With the learned potential PET-MAD, at its own relaxed structure and not DFT's, we obtain for hafnium tantalum carbide (HfTaC) (P4/mmm, no. 123) a volume in a learned potential, at its own relaxed structure of 14.58 Å³ per atom, a formation energy in a learned potential, at its own relaxed structures of -0.706 eV per atom and an energy above rivals in a learned potential, at its own relaxed structures of 41 meV per atom.